Simulation summary

KPbPS4 (P21/m, monoclinic) | r2SCAN+rVV10 | Vzz at the K nucleus -0.87 ×10²¹ V/m² | K-site field-gradient asymmetry parameter 0.87 | absolute value of eQV_zz/h at the potassium nucleus 1.27 MHz | frequency of the uppermost K NQR line 0.711 MHz | Vzz at the Pb nucleus 15.7 ×10²¹ V/m² | Pb-site field-gradient asymmetry parameter 0.63
intermetallic Mn2CoRh (Imm2, orthorhombic) | r2SCAN + SOC | μ_orb of Co (spins ∥ a) 0.053 Bohr magnetons | orbital moment per Co atom (M ∥ c) 0.050 Bohr magnetons
delafossite YCuO2 (R-3m, rhombohedral), +2.4% biaxial strain in the (10-10) plane, other dimensions held | QSGW | calculated smallest valence-to-conduction band gap at the same k-point 5.708 eV
Cd3BeTe4 (cadmium beryllium telluride) (I-42m, tetragonal), n-type conduction | r2SCAN + SOC | S (300 K, doping 1e+18 cm⁻³) -233 uV/K | S (300 K, doping 1e+19 cm⁻³) -82 uV/K | S (300 K, doping 1e+20 cm⁻³) -25 uV/K